Calculated properties

In2Al4P3Sb3 (space group No. 156), (11-20) biaxial strain, ε = -1% by r2SCAN → lowest zone-centre optic mode frequency (negative when imaginary) 27.38 1/cm
Cu2MgSnSSe3 (space group Cm) by MACE-MPA-0 (machine-learned potential) → lowest zone-centre optic mode frequency (negative when imaginary) 58.45 1/cm